DFT results

Calculations on hexagonal Ti2AsSe in P-6m2, hexagonal with DFT-PBEsol yield a magnetic moment of 0.00 μB/formula unit.
Calculations on orthorhombic ScZr8Bi in Cmmm, orthorhombic with r2SCAN+rVV10 yield a magnetic moment per formula unit of 0.00 μB.